Computed values

Calculations on n-type carriers in TlH5P2O8 in C2/c, #15 with r2SCAN + spin-orbit coupling yield a 900 K Seebeck coefficient when doped to 1e+18 carriers per cubic centimeter of -757 μV/K, a 900 K Seebeck coefficient when doped to 1e+19 carriers per cubic centimeter of -559 μV/K, a 900 K Seebeck coefficient when doped to 1e+20 carriers per cubic centimeter of -360 μV/K and a 900 K Seebeck coefficient when doped to 1e+21 carriers per cubic centimeter of -161 μV/K.
Calculations on positive charge carriers (holes) in Ca2ZrSi4O12 in P2_1/m, #11 with HSE06 + spin-orbit coupling yield a 900 K Seebeck coefficient when doped to 1e+18 carriers per cubic centimeter of 800 μV/K, a 900 K Seebeck coefficient when doped to 1e+19 carriers per cubic centimeter of 602 μV/K, a 900 K Seebeck coefficient when doped to 1e+20 carriers per cubic centimeter of 404 μV/K and a 900 K Seebeck coefficient when doped to 1e+21 carriers per cubic centimeter of 207 μV/K.
With HSE06 + spin-orbit coupling, we obtain for n-type carriers in MgPtF6 in R-3, #148 a 900 K Seebeck coefficient when doped to 1e+18 carriers per cubic centimeter of -854 μV/K, a 900 K Seebeck coefficient when doped to 1e+19 carriers per cubic centimeter of -655 μV/K, a 900 K Seebeck coefficient when doped to 1e+20 carriers per cubic centimeter of -457 μV/K and a 900 K Seebeck coefficient when doped to 1e+21 carriers per cubic centimeter of -258 μV/K.
With r2SCAN + spin-orbit coupling, we obtain for electrons in CdZn4Te4S in Imm2 a 900 K Seebeck coefficient when doped to 1e+18 carriers per cubic centimeter of -383 μV/K, a 900 K Seebeck coefficient when doped to 1e+19 carriers per cubic centimeter of -199 μV/K and a 900 K Seebeck coefficient when doped to 1e+20 carriers per cubic centimeter of -91 μV/K.
Calculations on positive charge carriers (holes) in La3PtGa5O14 in P321, #150 with HSE06 + spin-orbit coupling (remark: The holes are so heavy that they may hop rather than move in bands, which the calculation assumes) yield a 900 K Seebeck coefficient when doped to 1e+18 carriers per cubic centimeter of 764 μV/K, a 900 K Seebeck coefficient when doped to 1e+19 carriers per cubic centimeter of 565 μV/K, a 900 K Seebeck coefficient when doped to 1e+20 carriers per cubic centimeter of 366 μV/K and a 900 K Seebeck coefficient when doped to 1e+21 carriers per cubic centimeter of 159 μV/K.
With HSE06 + spin-orbit coupling, we obtain for electrons in CsPb(CO3)F in P-6m2 a 900 K Seebeck coefficient when doped to 1e+18 carriers per cubic centimeter of -682 μV/K, a 900 K Seebeck coefficient when doped to 1e+19 carriers per cubic centimeter of -484 μV/K, a 900 K Seebeck coefficient when doped to 1e+20 carriers per cubic centimeter of -290 μV/K and a 900 K Seebeck coefficient when doped to 1e+21 carriers per cubic centimeter of -129 μV/K.
Calculations on n-type carriers in NaCl-type dysprosium monoarsenide with HSE06 hybrid DFT yield a 900 K Seebeck coefficient when doped to 1e+18 carriers per cubic centimeter of -13 μV/K, a 900 K Seebeck coefficient when doped to 1e+19 carriers per cubic centimeter of -14 μV/K, a 900 K Seebeck coefficient when doped to 1e+20 carriers per cubic centimeter of -17 μV/K and a 900 K Seebeck coefficient when doped to 1e+21 carriers per cubic centimeter of -36 μV/K.
Calculations on n-type carriers in CaFe2O4-type strontium yttrate with HSE06 + spin-orbit coupling yield a 900 K Seebeck coefficient when doped to 1e+18 carriers per cubic centimeter of -612 μV/K, a 900 K Seebeck coefficient when doped to 1e+19 carriers per cubic centimeter of -414 μV/K, a 900 K Seebeck coefficient when doped to 1e+20 carriers per cubic centimeter of -222 μV/K and a 900 K Seebeck coefficient when doped to 1e+21 carriers per cubic centimeter of -66 μV/K.
With HSE06 + spin-orbit coupling, we obtain for electrons in paraelectric LiNbO3 in R-3c a 900 K Seebeck coefficient when doped to 1e+18 carriers per cubic centimeter of -762 μV/K, a 900 K Seebeck coefficient when doped to 1e+19 carriers per cubic centimeter of -564 μV/K, a 900 K Seebeck coefficient when doped to 1e+20 carriers per cubic centimeter of -366 μV/K and a 900 K Seebeck coefficient when doped to 1e+21 carriers per cubic centimeter of -174 μV/K.
Calculations on electrons in 6-MnP4 in P-1 with r2SCAN + spin-orbit coupling (remark: The undoped crystal's own electrons and holes change the coefficient by 10 μV/K or more up to 10¹⁸ per cm³ at 600 K and up to 10²⁰ at 900 K, and the second set's often at heavier doping and lower temperature too. Those values, of which some even have their sign reversed, hang on the gap, and on giving electrons and holes the same relaxation time. r2SCAN usually makes a gap too narrow) yield a 900 K Seebeck coefficient when doped to 1e+20 carriers per cubic centimeter of -356 μV/K and a 900 K Seebeck coefficient when doped to 1e+21 carriers per cubic centimeter of -177 μV/K.
With HSE06 + spin-orbit coupling, we obtain for positive charge carriers (holes) in CdAlSbTe in R3m, #160 a 900 K Seebeck coefficient when doped to 1e+18 carriers per cubic centimeter of 586 μV/K, a 900 K Seebeck coefficient when doped to 1e+19 carriers per cubic centimeter of 391 μV/K, a 900 K Seebeck coefficient when doped to 1e+20 carriers per cubic centimeter of 214 μV/K and a 900 K Seebeck coefficient when doped to 1e+21 carriers per cubic centimeter of 83 μV/K.
With r2SCAN + spin-orbit coupling, we obtain for positive charge carriers (holes) in Y4C3 in I-43d, #220 (remark: The undoped crystal's own electrons and holes change the coefficient by 10 μV/K or more up to 10¹⁸ per cm³ at 900 K, and the second set's often at heavier doping and lower temperature too. Those values hang on the gap, and on giving electrons and holes the same relaxation time. r2SCAN usually makes a gap too narrow. HSE06 gives these bands a gap of 1.13 eV) a 900 K Seebeck coefficient when doped to 1e+18 carriers per cubic centimeter of 402 μV/K, a 900 K Seebeck coefficient when doped to 1e+19 carriers per cubic centimeter of 391 μV/K, a 900 K Seebeck coefficient when doped to 1e+20 carriers per cubic centimeter of 207 μV/K and a 900 K Seebeck coefficient when doped to 1e+21 carriers per cubic centimeter of 71 μV/K.